First-principles data

Calculations on beta-AlNaO2 with r²SCAN yield a density of 2.77 g/cm³, an energy above competing phases of -107 meV/atom and a cohesive energy of 5.40 eV/atom. When it is measured, the density is 2.754 g/cm³ (orthorhombic). With r2SCAN+rVV10, we obtain for a-Ge20Te50Se25S5 (remark: a learned potential made the glass) a density of 4.97 g/cm³. Calculations on W4Na2O13 [C2/m] with r²SCAN yield a density of 6.31 g/cm³, an energy above competing phases of -2 meV/atom and a cohesive energy of 6.05 eV/atom. With r²SCAN, we obtain for YIn5N6 [P3m1] a density of 6.64 g/cm³ and a cohesive energy of 4.10 eV/atom.